Calculated properties

Calculations on GdPt3Ge in #99 with PET-OMat-S (machine-learned potential) yield a volume of the unit cell (Z = 1) of 95.07 Å³ and a volume per atom of 19.01 Å³.
With PBEsol, we obtain for PtCo2Si6 in #164 a volume of the unit cell (Z = 1) of 122.0 Å³ and a volume per atom of 13.56 Å³.